DFT results

| formula | symmetry | case | theory | remark | result |
|---|---|---|---|---|---|
| film of tetragonal CoPt(001) on rock-salt TbAs(100) | - | - | r²SCAN+rVV10 | - | work of interfacial separation 2.47 J m⁻²; minimum atom–atom distance between film and substrate 2.62 angstrom; ΔΦ (CoPt relative to TbAs) 1.25 eV |
| Mg4La2PdPt | Amm2 | - | DFT-HSE06 | - | average DOS within approximately ±0.4 eV of the Fermi level 0.454 states/eV per atom; Hill-averaged shear modulus G_H 27.82 GPa; VRH Young's modulus 72.12 GPa; highest zone-center phonon frequency of the computed cell 248.3 cm-1; energy relative to the composition-weighted average of Mg2LaPd and Mg2LaPt in their Cmcm forms 0.646 meV/atom; polycrystalline Poisson's ratio ν (Hill average) 0.296 |
| LiAg2(BF4)F2 | P1 | - | r²SCAN shifted to the HSE06 gap | - | long-wavelength refractive index 1.56; ε_∞ 2.43; real part of the complex refractive index at 589 nm 1.58; long-wavelength refractive-index anisotropy 0.050; birefringence at 589 nm 0.058; Abbe number (ν_d) 41 |
| scandium ruthenium boride (ScRu2B3) | Cmcm | - | DFT-r2SCAN | - | stiffness coefficient c11 465 GPa; stiffness coefficient c12 171 GPa; stiffness coefficient c13 164 GPa; stiffness coefficient c22 417 GPa; stiffness coefficient c23 141 GPa; stiffness coefficient c33 493 GPa |
| amorphous 37Ta2O5·34.2PbO·28.8ZrO2 | - | - | r²SCAN+rVV10 | a learned potential made the glass | density ρ 7.48 g/cm³ |
| Cd5S3Se2 | I-4m2 | -1% [001] uniaxial strain | SevenNet-l3i5 (machine-learned potential) | - | lowest zone-center optical phonon frequency (negative if imaginary) 35.82 cm-1 |
| rubidium thallium molybdenum chloride (RbTl2MoCl8) | P2/m | - | DFT-HSE06 | - | size of the largest magnetic moment inside any molybdenum atomic sphere 1.76 μB; size of the largest magnetic moment inside any thallium atomic sphere 0.19 μB |
| intermetallic MgTi2Pt9 | P4/mmm | - | DFT-r2SCAN | - | G 108 GPa; Young's modulus 281 GPa; Poisson ratio (ν) 0.30; density ρ 17.2 g/cm³; B 239 GPa; universal elastic anisotropy index 0.22 |
| Ba3Pt2Ag3 | Cmcm | - | DFT-r2SCAN | - | ρλ along the worst axis 65.1 ×10⁻¹⁶ Ω m² |
| Y6Ge3AsS2 | C2/m | - | DFT-r2SCAN | - | reflectance at 450 nm 32 %; reflectance at 550 nm 32 %; reflectance at 633 nm 35 %; reflectance at 650 nm 36 % |
| CsH2I | Pmmn | (001) biaxial strain, ε = +1.6% | DFT-r2SCAN | - | cell volume per atom 32.3 A^3/atom |
| intermetallic Sr2AgAl3 | Cm | - | DFT-r2SCAN | - | stiffness coefficient c44 33.6 GPa; stiffness coefficient c55 19.2 GPa; stiffness coefficient c66 34.4 GPa; stiffness coefficient c15 -2.3 GPa; stiffness coefficient c25 5.0 GPa; stiffness coefficient c35 -5.6 GPa |
| film of β-Mn-type Mo3Al2C(110) on cubic GaAs(110) | - | - | r²SCAN+rVV10 | - | minimum atom–atom distance between film and substrate 2.47 angstrom; interface dipole potential step ΔV -0.25 eV |
| CoCO3 | R-3c | - | MS2 | in its own antiferromagnetic order | total magnetic moment per atom 0.00 μB per atom |
| 2H-tungsten(IV) selenide | - | oxygen–hydrogen defect pair (O_Se–H_i) | DFT-r2SCAN | - | charge-state transition level (0/1+) referenced to the VBM 0.99 eV; charge-state transition level (1-/0) referenced to the VBM 1.16 eV |
| rhombohedral perovskite lanthanum aluminium oxide | - | fluorine–strontium defect pair (FO–SrLa) | PBE0 | - | binding energy of the complex (positive if bound) for (F_O–Sr_La)^{1+} from F_O^{1+} + Sr_La^{0} 0.14 eV; binding energy of the complex (positive if bound) for (F_O–Sr_La)^{0} from F_O^{1+} + Sr_La^{1-} 0.27 eV |
| Pa2NHTe2 | Ibam | - | DFT-r2SCAN | - | μ_0M 0.19 T; Fermi-level spin polarization 99 % |
| YbP5O14 | C2/c | - | r²SCAN shifted to the HSE06 gap | - | long-wavelength refractive index 1.54; ε_∞ 2.36; real part of the complex refractive index at 589 nm 1.54; long-wavelength refractive-index anisotropy 0.026; birefringence at 589 nm 0.027; Abbe number (ν_d) 110 |
| intermetallic IrCo5Ni4 | P3m1 | - | DFT-r2SCAN | - | formation energy per atom 0.04 eV atom⁻¹ |
| LuHI2 | P6_3/mmc | +0.8% [11-20] uniaxial strain | r²SCAN+D3(BJ) | - | cell volume per atom 25.6 A^3/atom |
| FeB-type YPt | - | - | DFT-PBEsol | - | G 38 GPa; Young's modulus 102 GPa |
| plutonium silver zinc arsenide (PuAgZnAs2) | P3m1 | - | DFT-HSE06 | - | calculated energy gap for one spin direction 1.10 eV |
| amorphous Ag3.9Sb33.6Te62.5 | - | - | r²SCAN+rVV10 | a learned potential made the glass; its conductivities tend to be high | k_min(300 K) in the Cahill-Pohl model 0.23 W/m·K; high-temperature limit of the Cahill-Pohl minimum thermal conductivity 0.23 W/m·K; longitudinal sound speed c_L 2.14 km s⁻¹; shear wave speed 1.13 km s⁻¹ |
| GeSi7 | I2_13 | - | a fit to the RPA's screening (on r²SCAN's bands) | - | range-separation parameter μ 1.22 Å⁻¹ |